According to PBE, Pb2ZrTiO6 in P4mm (-4.5% biaxial strain in the (001) plane, other dimensions held) has an energy difference ΔE with respect to the unstrained lattice of 59.47 meV per atom and a mean in-plane stress σ∥ (positive = tensile) of -16.37 GPa.
According to PET-OMat-S (machine-learned potential), B2NAs in P-4m2 (uniaxially strained by -3% along [110]) has an energy difference ΔE with respect to the unstrained lattice of 7.267 meV per atom and an axial stress under uniaxial loading (tensile positive) of -7.672 GPa.
At the PBEsol level, Zr3Si3N8 in R3 (-1.2% biaxial strain in the (0001) plane) shows an energy difference ΔE with respect to the unstrained lattice of 3.577 meV per atom and a mean in-plane stress σ∥ (positive = tensile) of -4.178 GPa.
At the PET-MAD-S 1.6 (machine-learned potential) level, 2H-silicon carbide in P63mc (ε_biax = +3% in the (0001) plane, all other strains zero) shows an energy difference ΔE with respect to the unstrained lattice of 31.16 meV per atom and a mean in-plane stress σ∥ (positive = tensile) of 15.20 GPa.
At the GFN1-xTB (tight binding) level, zinc-blende GaAs in F-43m (-4.5% biaxial strain in the (001) plane, other dimensions held) shows an energy difference ΔE with respect to the unstrained lattice of 42.28 meV per atom and a mean in-plane stress σ∥ (positive = tensile) of -7.130 GPa.
According to PET-OMat-S (machine-learned potential), Zr2Ag in I4/mmm (under biaxial strain of +0.75% in the (001) plane) has an energy difference ΔE with respect to the unstrained lattice of 0.628 meV per atom and a mean in-plane stress σ∥ (positive = tensile) of 0.632 GPa.
At the PET-OMat-S (machine-learned potential) level, lithium barium fluoride (LiBaF3) in Pm-3m (under uniaxial strain of +3% in the [001] direction, other dimensions fixed) shows an energy difference ΔE with respect to the unstrained lattice of 4.036 meV per atom and an axial stress under uniaxial loading (tensile positive) of 3.133 GPa.
At the SevenNet-l3i5 (machine-learned potential) level, antifluorite Be2Si (ε_biax = +1% in the (001) plane, all other strains zero) shows an energy difference ΔE with respect to the unstrained lattice of 1.554 meV per atom and a mean in-plane stress σ∥ (positive = tensile) of 1.978 GPa.
According to PET-MAD-S 1.6 (machine-learned potential), body-centered tetragonal zinc oxide (under biaxial strain of +3% in the (001) plane) has an energy difference ΔE with respect to the unstrained lattice of 9.728 meV per atom and a mean in-plane stress σ∥ (positive = tensile) of 4.309 GPa.
According to PBEsol, Ca2Pb3Sn3 in P-4m2 (ε_biax = +1.5% in the (001) plane, all other strains zero) has an energy difference ΔE with respect to the unstrained lattice of 3.540 meV per atom and a mean in-plane stress σ∥ (positive = tensile) of 1.404 GPa.
At the PET-OMat-S (machine-learned potential) level, zinc monoarsenide (ZnAs) in Pbca (uniaxially strained by +1.2% along [010]) shows an energy difference ΔE with respect to the unstrained lattice of 1.002 meV per atom and an axial stress under uniaxial loading (tensile positive) of 1.272 GPa.
At the PBE level, cubic aluminum phosphide (under biaxial strain of -1.5% in the (001) plane) shows an energy difference ΔE with respect to the unstrained lattice of 3.839 meV per atom and a mean in-plane stress σ∥ (positive = tensile) of -1.995 GPa.
According to PET-OMat-S (machine-learned potential), BaNi2P2 in I4/mmm (+2% biaxial strain in the (001) plane) has an energy difference ΔE with respect to the unstrained lattice of 4.387 meV per atom and a mean in-plane stress σ∥ (positive = tensile) of 1.682 GPa.
At the PET-OMat-S (machine-learned potential) level, aluminum antimonide (AlSb) (uniaxially strained by +0.75% along [111]) shows an energy difference ΔE with respect to the unstrained lattice of 0.455 meV per atom and an axial stress under uniaxial loading (tensile positive) of 0.650 GPa.
According to PET-OMAD-S (machine-learned potential), YTaO4 in C2/m (-1% uniaxial strain along [100]) has an energy difference ΔE with respect to the unstrained lattice of 0.832 meV per atom and an axial stress under uniaxial loading (tensile positive) of -1.765 GPa.
At the PBE+D3 level, B2NP in Cm (uniaxially strained by -0.75% along [010]) shows an energy difference ΔE with respect to the unstrained lattice of 0.913 meV per atom and an axial stress under uniaxial loading (tensile positive) of -3.649 GPa.